Simulation summary

Crystal & Symmetry & System & Functional & Remark & Result \\
\hline
sodium silver chloride NaAg₃Cl₄ & I4̄2m & - & r²SCAN+rVV10 shifted to the HSE06 gap & - & refractive index at long wavelengths 1.91; electronic permittivity 3.65; refractive index at 589 nm 1.96; birefringence at long wavelengths 0.124; birefringence at 589 nm 0.137; Abbe number 24 \\
RbZnH₂Se₂O₆Cl & P2/c & - & DFT-r2SCAN & - & rms displacement along one axis at 298 K (Rb) 0.149 Å; rms displacement along one axis at 298 K (Zn) 0.127 Å; rms displacement along one axis at 298 K (H) 0.183 Å; rms displacement along one axis at 298 K (Se) 0.125 Å; rms displacement along one axis at 298 K (Cl) 0.164 Å; rms displacement along one axis at 298 K (O) 0.145 Å \\
SnGa₃InTa₁₄C₁₀ & P3m1 & - & DFT-r2SCAN & - & bulk modulus 217 GPa \\
iridium oxide (110)/ML arsenene junction & - & - & r²SCAN+rVV10 & the sheet didn't stay whole & unrelaxed work of separation 1.57 J/m²; spacing 1.47 Å; work function of the contact 5.97 eV; change of vacuum level on adding the sheet -1.62 eV \\
RuFe₃Ca₂Si₂P₂ & C2 & - & PET-OMat-S (machine-learned potential) & - & transverse speed of sound in a polycrystal 3.925 km/s; elastic Debye temperature 520.4 K \\
lithium zirconium tantalum nitride LiZr₃TaN₆ & C2 & gap: G0W0, wavelength: 248, period: 100, width: 30, height: 150 & r²SCAN with the gap of G₀W₀@r²SCAN, with independent particles & - & film's refractive index n at 248 nm 2.75; film's extinction coefficient k at 248 nm 1.67 \\
titanium iridium germanide Ti₃Ir₂Ge₃ & P6̄2m & - & DFT-r2SCAN & - & volume 16 Å³/atom \\
V-Pt-In compound V₂Pt₉In & P4/mmm & - & DFT-r2SCAN & - & electrons per atom (filled shells, In 5p) 2.1; band centre from the Fermi level (filled shells, In 5p) -4.89 eV \\